According to PBEsol, orthorhombic TiHfSr2O6 (space group Pmm2) has a unit cell volume (10 atoms) of 129.6 Å³. At the r2SCAN level, tetragonal Pt2Ni5Co (space group P4/mmm) shows a unit cell volume (Z = 1) of 95.28 Å³ and a volume per atom of 11.91 Å³. At the TM level, tetragonal Cu2MgB2 (space group I4/mmm) shows a unit cell volume of 103.5 Å³ and a number of formula units Z of 2. According to HSEsol, Sc2ZnIn (space group Fm-3m) has a unit cell volume (Z = 4) of 320.1 Å³ and a volume per atom of 20.01 Å³.